DFT results

Within rVV10, a 2D slab of PtSn2S4Se2 (Cm) (1L nanosheet) is found to have a cleavage energy of 0.4 J/m2. Within PBEsol, GaSc2P (Cmcm) ((001)-plane biaxial strain: -1%) is found to have a lowest optical phonon at the zone centre (negative if imaginary) of 78.58 cm⁻¹. Within r²SCAN, zinc diarsenide (I4122) (remark: signs depend on the cell's orientation) is found to have a Pockels coefficient (r41) of -0.21 pm/V. Within r2SCAN+U shifted to the HSE06 gap, TaZr2MnO8 (C2/m) is found to have an onset of direct absorption at 1 per μm of 3.03 eV, a calculated onset above band gap of 0.35 eV, a direct absorption at 589 nm of 0.00 per μm and an efficiency of an ideal solar cell 0.5 μm thick by direct absorption of 3.6 %.